Simulation summary

| Formula | Symmetry | Case | Theory | Result |
|---|---|---|---|---|
| InTaO4(010) grown on GeS(001) | - | - | r2SCAN+rVV10 with HSE06 band edges | hole barrier from InTaO4 into GeS -3.08 eV; electron barrier from GeS into InTaO4 0.59 eV |
| LaIr2B2C | I4/mmm | - | r2SCAN | unit cell dimension a 3.875 Å; unit-cell parameter c 10.49 Å; density 11.74 g/cc; avg. NN distance rNN 1.958 Å |
| LaMg2Ag | Cmcm | - | r2SCAN | Re εr at 633 nm wavelength -13; imaginary part of the dielectric function at 633 nm 21 |
| Ti2Ru3Sn | P4/mmm | - | r2SCAN | density of states at the Fermi energy 0.21 per eV per atom |
| Pb2US4I | C2/m | - | r2SCAN+rVV10 | effective electron mass in the a direction 4.8 m₀; conduction-band effective mass along b 13 m₀ |
| MgZn2Cl6 | C2/m | -1.5% biaxial strain in the (001) plane | HSE06+BSE | Eb^exc of the direct-exciton ground state 1.016 eV; index of refraction at 589 nm (excitons included) 1.967 |
| InCrVF6 | P312 | at 300 kelvin | r2SCAN+U | cubic anharmonic force as a percentage of the harmonic force at classical thermal displacements 20; 100 × τ_4ph⁻¹/τ_total⁻¹ for heat-carrying modes 28; 100 × κC/(κP + κC) 15 |
| NiPdCuGa | I-4m2 | - | r2SCAN | nickel electric field gradient (Vzz) 3.13 ×10²¹ V/m²; ηQ(Ni) 0.00; Ni quadrupolar coupling magnitude 12.2 MHz; frequency of the uppermost Ni NQR line 6.12 MHz; palladium electric field gradient (Vzz) 4.70 ×10²¹ V/m²; ηQ(Pd) 0.00 |